With r2SCAN+U, we obtain for MnHfF6 (R-3) a mean on-site interatomic force constant (IFC) for Mn of 165 N/m, a mean on-site interatomic force constant (IFC) for Hf of 502 N/m and a mean on-site interatomic force constant (IFC) for F of 123 N/m.
With r2SCAN, we obtain for Lu3AlO6 (Cmc21) a mean on-site interatomic force constant (IFC) for Lu of 253 N/m, a mean on-site interatomic force constant (IFC) for Al of 447 N/m and a mean on-site interatomic force constant (IFC) for O of 215 N/m.
With r2SCAN, we obtain for Th2N2Se (P-3m1) a mean on-site interatomic force constant (IFC) for Th of 250 N/m, a mean on-site interatomic force constant (IFC) for N of 164 N/m and a mean on-site interatomic force constant (IFC) for Se of 91 N/m.
Calculations on SrAg2RuF8 (P2/m) with r2SCAN yield a mean on-site interatomic force constant (IFC) for Ag of 61 N/m, a mean on-site interatomic force constant (IFC) for Sr of 99 N/m, a mean on-site interatomic force constant (IFC) for Ru of 660 N/m and a mean on-site interatomic force constant (IFC) for F of 113 N/m.
Calculations on Nd2Te3 (Pnma) with r2SCAN+rVV10 yield a mean on-site interatomic force constant (IFC) for Nd of 97 N/m and a mean on-site interatomic force constant (IFC) for Te of 86 N/m.
With r2SCAN, we obtain for CuMoO3F2 (P21/m) a mean on-site interatomic force constant (IFC) for Cu of 220 N/m, a mean on-site interatomic force constant (IFC) for Mo of 779 N/m, a mean on-site interatomic force constant (IFC) for O of 284 N/m and a mean on-site interatomic force constant (IFC) for F of 118 N/m.
With r2SCAN, we obtain for NaBN2H6 (P21/c) a mean on-site interatomic force constant (IFC) for Na of 43 N/m, a mean on-site interatomic force constant (IFC) for B of 495 N/m, a mean on-site interatomic force constant (IFC) for N of 661 N/m and a mean on-site interatomic force constant (IFC) for H of 202 N/m.
With r2SCAN, we obtain for Mg3HgS4 (Pmn21) a mean on-site interatomic force constant (IFC) for Mg of 111 N/m, a mean on-site interatomic force constant (IFC) for Hg of 70 N/m and a mean on-site interatomic force constant (IFC) for S of 123 N/m.
Calculations on ThCr2Si2-type LaCo2Si2 (I4/mmm) with r2SCAN yield a mean on-site interatomic force constant (IFC) for La of 120 N/m, a mean on-site interatomic force constant (IFC) for Co of 170 N/m and a mean on-site interatomic force constant (IFC) for Si of 168 N/m.
Calculations on SrIn3 (P63/mmc) with r2SCAN yield a mean on-site interatomic force constant (IFC) for Sr of 54 N/m and a mean on-site interatomic force constant (IFC) for In of 46 N/m.
With r2SCAN, we obtain for Sr2Ag(PO4)2 (C2/m) a mean on-site interatomic force constant (IFC) for Ag of 221 N/m, a mean on-site interatomic force constant (IFC) for Sr of 100 N/m, a mean on-site interatomic force constant (IFC) for P of 981 N/m and a mean on-site interatomic force constant (IFC) for O of 316 N/m.
Calculations on GaAlO3 (Pna21) with r2SCAN yield a mean on-site interatomic force constant (IFC) for Ga of 356 N/m, a mean on-site interatomic force constant (IFC) for Al of 310 N/m and a mean on-site interatomic force constant (IFC) for O of 279 N/m.
With r2SCAN+rVV10, we obtain for AuPS2 (Pm) a mean on-site interatomic force constant (IFC) for Au of 131 N/m, a mean on-site interatomic force constant (IFC) for P of 301 N/m and a mean on-site interatomic force constant (IFC) for S of 160 N/m.
With r2SCAN+U, we obtain for CaV(CO3)2 (R-3) a mean on-site interatomic force constant (IFC) for Ca of 125 N/m, a mean on-site interatomic force constant (IFC) for V of 226 N/m, a mean on-site interatomic force constant (IFC) for C of 899 N/m and a mean on-site interatomic force constant (IFC) for O of 401 N/m.
Calculations on YAsS3 (Ama2) with r2SCAN+rVV10 yield a mean on-site interatomic force constant (IFC) for Y of 136 N/m, a mean on-site interatomic force constant (IFC) for As of 184 N/m and a mean on-site interatomic force constant (IFC) for S of 116 N/m.
Calculations on Pb(IO3)2 (Pbcn) with r2SCAN+rVV10 yield a mean on-site interatomic force constant (IFC) for Pb of 86 N/m, a mean on-site interatomic force constant (IFC) for I of 576 N/m and a mean on-site interatomic force constant (IFC) for O of 194 N/m.
Calculations on γ-Li3VO4 with r2SCAN yield a mean on-site interatomic force constant (IFC) for Li of 73 N/m, a mean on-site interatomic force constant (IFC) for V of 825 N/m and a mean on-site interatomic force constant (IFC) for O of 247 N/m.
Calculations on BaMg2V2O8 (I41/acd) with r2SCAN yield a mean on-site interatomic force constant (IFC) for Ba of 101 N/m, a mean on-site interatomic force constant (IFC) for Mg of 152 N/m, a mean on-site interatomic force constant (IFC) for V of 806 N/m and a mean on-site interatomic force constant (IFC) for O of 242 N/m.
With r2SCAN, we obtain for perovskite-type NdRh3B a mean on-site interatomic force constant (IFC) for Nd of 143 N/m, a mean on-site interatomic force constant (IFC) for Rh of 148 N/m and a mean on-site interatomic force constant (IFC) for B of 178 N/m.
With r2SCAN, we obtain for MnFeSi (P-62m) a mean on-site interatomic force constant (IFC) for Mn of 134 N/m, a mean on-site interatomic force constant (IFC) for Fe of 186 N/m and a mean on-site interatomic force constant (IFC) for Si of 198 N/m.
Calculations on NaVO2 (C2/m) with r2SCAN+U yield a mean on-site interatomic force constant (IFC) for Na of 81 N/m, a mean on-site interatomic force constant (IFC) for V of 289 N/m and a mean on-site interatomic force constant (IFC) for O of 185 N/m.
With r2SCAN, we obtain for LaInS3 (Pnma) a mean on-site interatomic force constant (IFC) for La of 91 N/m, a mean on-site interatomic force constant (IFC) for In of 126 N/m and a mean on-site interatomic force constant (IFC) for S of 100 N/m.
With r2SCAN+U, we obtain for beta-NaMnO2 a mean on-site interatomic force constant (IFC) for Na of 75 N/m, a mean on-site interatomic force constant (IFC) for Mn of 322 N/m and a mean on-site interatomic force constant (IFC) for O of 190 N/m.
With r2SCAN, we obtain for phenakite-type Li2SeO4 a mean on-site interatomic force constant (IFC) for Li of 73 N/m, a mean on-site interatomic force constant (IFC) for Se of 993 N/m and a mean on-site interatomic force constant (IFC) for O of 278 N/m.
Calculations on SrGaAs (Pnma) with r2SCAN+rVV10 yield a mean on-site interatomic force constant (IFC) for Sr of 75 N/m, a mean on-site interatomic force constant (IFC) for Ga of 86 N/m and a mean on-site interatomic force constant (IFC) for As of 98 N/m.
Calculations on Tl2HgGeTe4 (I-42m) with r2SCAN+rVV10 yield a mean on-site interatomic force constant (IFC) for Tl of 21 N/m, a mean on-site interatomic force constant (IFC) for Hg of 56 N/m, a mean on-site interatomic force constant (IFC) for Ge of 149 N/m and a mean on-site interatomic force constant (IFC) for Te of 75 N/m.
With r2SCAN, we obtain for Ni5Ge3 (C2/c) a mean on-site interatomic force constant (IFC) for Ni of 134 N/m and a mean on-site interatomic force constant (IFC) for Ge of 153 N/m.
Calculations on Sr2YZrO6 (P21/c) with r2SCAN yield a mean on-site interatomic force constant (IFC) for Sr of 85 N/m, a mean on-site interatomic force constant (IFC) for Y of 175 N/m, a mean on-site interatomic force constant (IFC) for Zr of 143 N/m and a mean on-site interatomic force constant (IFC) for O of 127 N/m.
With r2SCAN, we obtain for tetragonal PbTeO3 a mean on-site interatomic force constant (IFC) for Pb of 104 N/m, a mean on-site interatomic force constant (IFC) for Te of 483 N/m and a mean on-site interatomic force constant (IFC) for O of 177 N/m.
Calculations on LaO (Fddd) with r2SCAN+rVV10 yield a mean on-site interatomic force constant (IFC) for La of 150 N/m and a mean on-site interatomic force constant (IFC) for O of 105 N/m.
With r2SCAN+U, we obtain for BiNi2BP2O10 (P21/m) a mean on-site interatomic force constant (IFC) for Bi of 215 N/m, a mean on-site interatomic force constant (IFC) for Ni of 167 N/m, a mean on-site interatomic force constant (IFC) for B of 473 N/m, a mean on-site interatomic force constant (IFC) for P of 1008 N/m and a mean on-site interatomic force constant (IFC) for O of 351 N/m.
Calculations on Cr2TiTe4 (C2/m) with r2SCAN+rVV10 yield a mean on-site interatomic force constant (IFC) for Cr of 115 N/m, a mean on-site interatomic force constant (IFC) for Ti of 100 N/m and a mean on-site interatomic force constant (IFC) for Te of 106 N/m.